| Formula | Symmetry | Functional | Phonon entropy at 50 K [J/(mol K)] | Phonon entropy at 100 K [J/(mol K)] | Phonon entropy at 200 K [J/(mol K)] | Phonon entropy at 298 K [J/(mol K)] | Phonon entropy at 600 K [J/(mol K)] | Phonon entropy at 1000 K [J/(mol K)] | observed |
|---|---|---|---|---|---|---|---|---|---|
| Ba2Sc2O5 | Ima2 | r2SCAN | 18.0 | 62.1 | 149.4 | 217.8 | 360.0 | 470.7 | - |
| Ba₂CoF₆ | P1̄ | r²SCAN+U | 27.0 | 86.4 | 193.5 | 270.0 | 418.5 | 531.9 | - |
| K₂PbO₃ | Cmc2₁ | r2SCAN | 22.2 | 63.0 | 130.8 | 180.0 | 277.2 | 352.2 | - |
| W₂N | P6₃/mmc | r2SCAN | 4.8 | 20.4 | 50.1 | 73.2 | 120.3 | 157.2 | - |
| Ni₃PtO₂(BO₃)₂ | C2/m | r²SCAN+U | 7 | 39 | 125 | 206 | 395 | 557 | - |
| CsLa₂CuSe₄ | Cmcm | r²SCAN+rVV10 | 54.4 | 143.2 | 264.0 | 340.8 | 477.6 | 579.2 | - |
| Ca₂Mg₅Si₈O₂₂(OH)₂ | C2/m | r2SCAN | 16 | 94 | 324 | 545 | 1086 | 1558 | standard entropy = 548.9 J/(mol K) (298 K) |
| Ba₆TeS₅ | C2/m | r²SCAN+rVV10 | 74 | 202 | 380 | 494 | 700 | 852 | - |
| Y₁₀Mn₁₃C₁₈ | I4̄3m | r2SCAN | 29 | 168 | 496 | 779 | 1390 | 1886 | - |
| tetragonal CsAuI₃ perovskite | - | r²SCAN+rVV10 | 87.5 | 159.0 | 240.5 | 289.5 | 376.0 | 439.5 | - |
| LaRhSi₂ | Cmcm | r2SCAN | 12.0 | 40.4 | 90.0 | 125.2 | 192.0 | 242.0 | - |
| γ′-GaSe | R3̄m | r²SCAN+rVV10 | 9.0 | 25.6 | 52.2 | 70.4 | 104.2 | 129.4 | GaSe (phase not stated): standard entropy = 16.8 cal/(mol K) (298 K) |
| Rb₂LiLa(BO₃)₂ | P2₁/c | r2SCAN | 34 | 95 | 197 | 275 | 442 | 581 | - |
| CuMn2GeS4 | I-42m | r2SCAN | 33.6 | 92.0 | 192.0 | 262.4 | 396.0 | 496.8 | - |
| ordered BaHf₀.₅Zr₀.₅O₃ | Fm3̄m | r2SCAN | 11.5 | 39.0 | 89.5 | 128.0 | 207.0 | 268.5 | - |
| Ti3B2 | P4/mbm | r2SCAN | 1.5 | 14.0 | 52.5 | 88.0 | 164.0 | 225.0 | - |